Simulation summary

Crystal & Symmetry & Functional & Remark & Magnetic moment [μB/formula unit] \\
\hline
copper gallium telluride Cu3GaTe4 & I-42m & r2SCAN+rVV10 & - & 0.00 \\
Al1 Co1 Ga1 Hf2 Ir2 Ni1 & I212121 & TM & another spin order may be lower & 1.27 \\
Co3Ni & P-6m2 & PBEsol+SOC & - & 5.47 \\
Ba2 Br2 F1 Te1 & Ibam & r2SCAN+rVV10 & - & 0.10 \\